First-principles data

Within r2SCAN with HSE06 band edges, a Si_{As} center in quartz-type boron arsenate (remark: further charges may be stable) is found to have a (0/-1) thermodynamic transition level above the valence band edge of 2.15 eV and a (0/-1) thermodynamic transition level below the conduction band edge of 4.42 eV. An In_{Cd} center in CdMgGe2As4 (I-4, No. 82) was studied in DFT-HSE06, where its (+1/0) thermodynamic transition level above the valence band edge equals 1.11 eV and its (+1/0) thermodynamic transition level below the conduction band edge equals 0.00 eV. Within DFT-HSE06, a Ta_{i} center in PZT 50/50 (R3m, No. 160) is found to have a (+4/+3) thermodynamic transition level above the valence band edge of 3.11 eV and a (+4/+3) thermodynamic transition level below the conduction band edge of 0.79 eV. Within r2SCAN+rVV10 with HSE06 band edges, Se on Cd's site in wurtzite CdSe (P63mc) (remark: further charges may be stable) is found to have a (+2/+1) thermodynamic transition level above the valence band edge of 0.15 eV, a (+2/+1) thermodynamic transition level below the conduction band edge of 1.43 eV, a (+1/0) thermodynamic transition level above the valence band edge of 0.45 eV, a (+1/0) thermodynamic transition level below the conduction band edge of 1.14 eV, a (0/-2) thermodynamic transition level above the valence band edge of 1.56 eV and a (0/-2) thermodynamic transition level below the conduction band edge of 0.02 eV. Within DFT-HSE06, Li on Ca's site in CaCu2S2 (P-3m1) is found to have a (0/-1) thermodynamic transition level above the valence band edge of 0.07 eV and a (0/-1) thermodynamic transition level below the conduction band edge of 2.35 eV. Within DFT-HSE06, Si on Ga's site in Ag2GaBSe4 (I-4) is found to have a (+1/-1) thermodynamic transition level above the valence band edge of 1.73 eV and a (+1/-1) thermodynamic transition level below the conduction band edge of 0.21 eV. Within DFT-HSE06, Re_{Mo}-Se_{S} in molybdenite (molybdenum(IV) sulfide) (P63/mmc, No. 194) is found to have a (+1/0) thermodynamic transition level above the valence band edge of 1.00 eV, a (+1/0) thermodynamic transition level below the conduction band edge of 0.43 eV, a (0/-1) thermodynamic transition level above the valence band edge of 1.42 eV and a (0/-1) thermodynamic transition level below the conduction band edge of 0.02 eV. Within DFT-HSE06, a Cl_{O} center in dicopper oxide (Pn-3m, No. 224) (remark: the host may rearrange around Cl_O(-1)) is found to have a (+1/-1) thermodynamic transition level above the valence band edge of 1.27 eV and a (+1/-1) thermodynamic transition level below the conduction band edge of 0.76 eV. Zr on Hf's site in Hf3ZrO8 (P1) (site 1a at 0 0 0) was studied in DFT-HSE06, where its (0/-1) thermodynamic transition level above the valence band edge equals 5.69 eV and its (0/-1) thermodynamic transition level below the conduction band edge equals 0.09 eV. Within r2SCAN with HSE06 band edges, Li on Zn's site in ZnZrNb2O8 (P2) is found to have a (0/-1) thermodynamic transition level above the valence band edge of 0.94 eV and a (0/-1) thermodynamic transition level below the conduction band edge of 3.91 eV. A V_{Se} center in AgRb2As3Se6 (P21/c, No. 14) (Wyckoff 4e, x = 0.25, y = 0.58, z = 0.96) was studied in DFT-HSE06 (remark: further charges may be stable), where its (+2/0) thermodynamic transition level above the valence band edge equals 0.33 eV and its (+2/0) thermodynamic transition level below the conduction band edge equals 1.81 eV. Within r2SCAN with HSE06 band edges, a V_{Y} center in Y4N2S3 (Pnnm, No. 58) (on the 4g position, fractional coordinates 0.28, 0.16, 0) is found to have a (+1/-1) thermodynamic transition level above the valence band edge of 1.41 eV, a (+1/-1) thermodynamic transition level below the conduction band edge of 0.71 eV, a (-1/-3) thermodynamic transition level above the valence band edge of 1.74 eV and a (-1/-3) thermodynamic transition level below the conduction band edge of 0.39 eV.